First-principles data

crystal; space group; method; number of electrons in occupied 5d states per W atom; mean energy of the filled tungsten 5d states measured from the Fermi level [eV]; number of electrons in occupied 4d states per Rh atom; mean energy of the filled rhodium 4d states measured from the Fermi level [eV]
Li₃Rh₄W; I4/mmm, no. 139; r2SCAN meta-GGA; 4.7; -3.69; 8.4; -2.46